{"formula": "monoclinic Mg3Al2N4", "sg": "C2/c, #15", "xc": "HSE06", "volume of the conventional unit cell [Å³]": 386.6, "number of atoms in the cell": 36}
{"formula": "rhombohedral YBiO3", "sg": "R-3, #148", "xc": "PET-OMat-S (machine-learned potential)", "volume of the conventional unit cell (hexagonal axes, Z = 6) [Å³]": 475.1, "volume per atom [Å³]": 15.84}
{"formula": "tetragonal CsSn2Br5", "sg": "I4/mcm, #140", "xc": "SevenNet-0+D3(BJ) (machine-learned potential)", "volume of the conventional unit cell [Å³]": 1090, "number of formula units Z": 4}
{"formula": "CoFe3S4", "sg": "P-42m", "xc": "r²SCAN", "volume of the conventional unit cell (8 atoms) [Å³]": 153.0}
{"formula": "cubic BaSrZrSnO6", "sg": "F-43m, #216", "xc": "r²SCAN", "volume of the conventional unit cell [Å³]": 567.1, "number of formula units Z": 4, "volume per atom [Å³]": 14.18}
{"formula": "orthorhombic GdScF6", "sg": "Imma, #74", "xc": "PBE", "volume of the conventional unit cell [Å³]": 769.0, "number of formula units Z": 4}
{"formula": "rhombohedral TmBiO3", "sg": "R-3, #148", "xc": "r²SCAN", "volume of the conventional unit cell (hexagonal axes) [Å³]": 447.9, "number of formula units Z": 6}
{"formula": "rhombohedral BaSrSe2O8", "sg": "R-3, #148", "xc": "AM05", "volume of the conventional unit cell (hexagonal axes) [Å³]": 576.1, "number of formula units Z": 3}
{"formula": "anticotunnite lithium oxide", "xc": "optB88-vdW", "volume of the conventional unit cell [Å³]": 96.00, "number of atoms in the cell": 12}
{"formula": "tetragonal Rb2Ca2AsSb", "sg": "P4mm, #99", "xc": "MACE-MPA-0 (machine-learned potential)", "volume of the conventional unit cell (6 atoms) [Å³]": 224.4, "volume per atom [Å³]": 37.39}
{"formula": "orthorhombic BeCdSe2", "sg": "Pmc21, #26", "xc": "SevenNet-l3i5 (machine-learned potential)", "volume of the conventional unit cell [Å³]": 184.2, "number of atoms in the cell": 8}
{"formula": "trigonal Sr3HfFeRuO9", "sg": "P3m1, #156", "xc": "r²SCAN", "volume of the conventional unit cell [Å³]": 183.4, "number of atoms in the cell": 15}
{"formula": "monoclinic BeCd2HgSe4", "sg": "Pm, #6", "xc": "PBE", "volume of the conventional unit cell (Z = 1) [Å³]": 211.0}
{"formula": "rhombohedral Li4Zn7CoMo8Re4O48", "sg": "R3m, #160", "xc": "r2SCAN+U", "volume of the conventional unit cell (hexagonal axes, Z = 3) [Å³]": 8560, "volume per atom [Å³]": 39.63}
{"formula": "hexagonal Mo2Fe3Si", "sg": "P63/mmc, #194", "xc": "r²SCAN", "volume of the conventional unit cell (Z = 2) [Å³]": 152.5}
{"formula": "cubic Ba2RhTaO6", "sg": "Fm-3m, #225", "xc": "PBEsol", "volume of the conventional unit cell (40 atoms) [Å³]": 519.8}
{"formula": "rhombohedral SrSnF6", "sg": "R-3m, #166", "xc": "PBEsol", "volume of the conventional unit cell (hexagonal axes) [Å³]": 328.9, "number of atoms in the cell": 24}
{"formula": "monoclinic antimony oxysulfide (Sb2OS2)", "sg": "C2/m, #12", "xc": "MACE-MPA-0+D3(BJ) (machine-learned potential)", "volume of the conventional unit cell [Å³]": 426.9, "number of atoms in the cell": 20, "volume per atom [Å³]": 21.34}
{"formula": "orthorhombic TaNbSb2", "sg": "Imm2, #44", "xc": "PBEsol", "volume of the conventional unit cell (8 atoms) [Å³]": 165.5, "volume per atom [Å³]": 20.69}
{"formula": "FeSi-type AuBe", "xc": "LDA", "volume of the conventional unit cell [Å³]": 98.42, "number of atoms in the cell": 8}
{"formula": "orthorhombic Cd4STe3", "sg": "Pmm2, #25", "xc": "PET-MAD-S 1.6 (machine-learned potential)", "volume of the conventional unit cell [Å³]": 260.1, "number of formula units Z": 1}
{"formula": "monoclinic SrLaO", "sg": "C2/m, #12", "xc": "r2SCAN+rVV10", "volume of the conventional unit cell (24 atoms) [Å³]": 896.2}
{"formula": "monoclinic Ti7MnB8", "sg": "Cm, #8", "xc": "PBEsol", "volume of the conventional unit cell (32 atoms) [Å³]": 319.8}
{"formula": "cubic silver selenide (Ag2Se)", "sg": "Fm-3m, #225", "xc": "r²SCAN", "volume of the conventional unit cell (12 atoms) [Å³]": 261.2}